Within HSE, interstitial H in amorphous Si₀.₄N₀.₄O₀.₂ (remark: this method failed its lab check in oxides; a learned potential made the glass; the carrier often lies away from the defect) is found to have a CTL standard deviation across sites, (+1/0), relative to E_VBM of 0.54 eV.

Within HSE, CsBaSb (space group No. 194) is found to have a bulk modulus B_0 of 22 GPa.

C17H12Cl2N2O2Pb (space group P-1) was studied in r2SCAN+rVV10, where its energy above the hull (EAH) equals 235 meV atom⁻¹, its atomisation energy per atom equals 5.18 eV/atom, its crystallographic density D_x equals 2.23 g/cm^3 and its ΔE_f with SOC equals -0.171 eV/atom.

Within r2SCAN+rVV10, CaLaBiTe (space group No. 160) is found to have a calcium electric field gradient (V_zz) of 0.134 ×10²¹ V/m², an EFG asymmetry parameter η at the Ca site of 0.00, a magnitude of C_Q(Ca) of 0.132 MHz, a highest NQR transition frequency for Ca of 0.028 MHz, a lanthanum electric field gradient (V_zz) of 0.96 ×10²¹ V/m² and an EFG asymmetry parameter η at the La site of 0.00.

Fe₂Rh₃Ge (space group No. 164) was studied in MS1 (remark: doubtful: it includes the strain energy of another functional's geometry), where its E_form equals -0.4 eV/atom.

Pd₃Bi₂S₂ (space group No. 12) was studied in r²SCAN, where its n(S 3p) per atom summed over filled states equals 4.5 and its barycentre of the filled part of the S 3p band referenced to the Fermi energy equals -3.96 eV.

Within r2SCAN+rVV10, amorphous In₀.₇Hf₀.₃O₁.₆₅ (remark: a learned potential made the glass; this method failed its lab check; its conductivities tend to be low) is found to have a harmonic Allen-Feldman heat conductivity at room temperature of 0.799 W/m-K and a 300 K thermal diffusivity of 0.323 mm²/s.

Within r²SCAN, La₃Ir₂Ga₄ (space group No. 12) is found to have a Drude plasma frequency of 2.55 eV, a Fermi-surface rms average of v_F of 2.83 ×10⁵ m/s, a figure of merit ρ_0λ of 23.3 ×10⁻¹⁶ Ω m², a minimum plasma frequency of 2.24 eV, a Drude plasma energy (maximum over directions) of 2.85 eV and a ρλ product along the best axis of 20.0 ×10⁻¹⁶ Ω m².

Within r²SCAN, Y₆IrAg₅ (space group No. 65) is found to have a bulk modulus B_0 of 79 GPa.

Sc₂Ni (space group No. 62) was studied in r²SCAN, where its reflectance dip wavelength equals 420 nm and its dip reflectance equals 43 %.

Within r²SCAN, Y₃Ni₄Zn₇ (space group No. 12) is found to have a spectral width of the indefinite-permittivity range of 0.00 eV and a ⟨ε_2^inter⟩ (800–2500 nm) of 47.

Within r²SCAN, SrZnGe₂ (space group No. 63) is found to have a mean atomic volume of 22 A^3/atom.